Computed values

cubic Sc2O3 (Ia-3), F on O's site next to Si on Sc's site | DFT (r2SCAN) | lowest obtained energy ΔE_min at 4.65 Å defect spacing and charge +2, measured from the closest-pair configuration: 0.57 eV | lowest obtained energy ΔE_min at 4.8 Å defect spacing and charge +2, measured from the closest-pair configuration: 0.38 eV
alpha-Al2O3 (R-3c), Ga on Al's site next to Mg on Al's site | DFT (r2SCAN) | lowest obtained energy ΔE_min at 3.85 Å defect spacing and charge -1, measured from the closest-pair configuration: -0.02 eV
zinc blende CdTe, Ga incorporated on the Cd sublattice next to P incorporated on the Te sublattice | DFT (r2SCAN) | lowest obtained energy ΔE_min at 5.44 Å defect spacing and charge 0, measured from the closest-pair configuration: 0.33 eV
zinc-blende InP (F-43m), N on P's site next to P on In's site | DFT (r2SCAN) | lowest obtained energy ΔE_min at 4.9 Å defect spacing and charge +2, measured from the closest-pair configuration: -0.25 eV
monoclinic O₂Zr (P2₁/c, monoclinic), Ca incorporated on the Zr sublattice next to a missing O atom | DFT (r2SCAN) | lowest obtained energy ΔE_min at 4.91 Å defect spacing and charge 0, measured from the closest-pair configuration: 0.86 eV | lowest obtained energy ΔE_min at 5.02 Å defect spacing and charge 0, measured from the closest-pair configuration: 0.87 eV
wurtzite OZn (P6₃mc, hexagonal), Cl incorporated on the O sublattice next to N incorporated on the O sublattice | DFT (r2SCAN) | lowest obtained energy ΔE_min at 4.56 Å defect spacing and charge 0, measured from the closest-pair configuration: 0.11 eV
zinc blende GeSi, B incorporated on the Si sublattice next to P incorporated on the Ge sublattice, ordered alloy | DFT (r2SCAN) (remark: B_Si–P_Ge(0) can rearrange into a lower defect) | lowest obtained energy ΔE_min at 4.6 Å defect spacing and charge 0, measured from the closest-pair configuration: 0.05 eV
2H-AlN, S incorporated on the N sublattice next to Zr incorporated on the Al sublattice | DFT (r2SCAN) | lowest obtained energy ΔE_min at 3.08 Å defect spacing and charge +2, measured from the closest-pair configuration: -0.53 eV | lowest obtained energy ΔE_min at 3.64 Å defect spacing and charge +2, measured from the closest-pair configuration: -0.42 eV | lowest obtained energy ΔE_min at 4.37 Å defect spacing and charge +2, measured from the closest-pair configuration: -0.27 eV
periclase (MgO), Li incorporated on the Mg sublattice next to N incorporated on the O sublattice | DFT (r2SCAN) | lowest obtained energy ΔE_min at 3.64 Å defect spacing and charge -2, measured from the closest-pair configuration: -0.43 eV | lowest obtained energy ΔE_min at 4.7 Å defect spacing and charge -2, measured from the closest-pair configuration: -0.47 eV
rhombohedral LaAlO3 (R-3c), Sr on La's site next to Sr on La's site | DFT (r2SCAN) | lowest obtained energy ΔE_min at 5.36 Å defect spacing and charge -2, measured from the closest-pair configuration: -0.01 eV | lowest obtained energy ΔE_min at 5.37 Å defect spacing and charge -2, measured from the closest-pair configuration: -0.01 eV
monoclinic HfO₂, C incorporated on the O sublattice next to Nb incorporated on the Hf sublattice | DFT (r2SCAN) | lowest obtained energy ΔE_min at 3.84 Å defect spacing and charge -1, measured from the closest-pair configuration: 1.22 eV | lowest obtained energy ΔE_min at 4.02 Å defect spacing and charge -1, measured from the closest-pair configuration: 1.26 eV | lowest obtained energy ΔE_min at 4.24 Å defect spacing and charge -1, measured from the closest-pair configuration: 1.27 eV | lowest obtained energy ΔE_min at 4.36 Å defect spacing and charge -1, measured from the closest-pair configuration: 1.32 eV | lowest obtained energy ΔE_min at 4.45 Å defect spacing and charge -1, measured from the closest-pair configuration: 1.24 eV | lowest obtained energy ΔE_min at 4.49 Å defect spacing and charge -1, measured from the closest-pair configuration: 1.09 eV